DFT results

formula, symmetry, method, remark, magnetic moment per formula unit [μB]
MnN (manganese mononitride), "P4, no. 75", r2SCAN, -, 0.11
LiCrVO5, Pmn21, PBE+U, another spin order may be lower, 2.0
AgPdO2, "I4122, no. 98", r2SCAN, -, 0.00
RbOH, P21/m, r2SCAN, -, 0.00
Sr2MnO4, "I4/mmm, no. 139", PBEsol, not the ground state, 3.00
BiVS2Se2, "P3m1, no. 156", LDA, another spin order may be lower, 0.63
Sr3Ga2SnGe3O14, "P321, no. 150", r2SCAN, -, 0.00
VTaNbO6, C2/m, PBEsol, another spin order may be lower, 2.43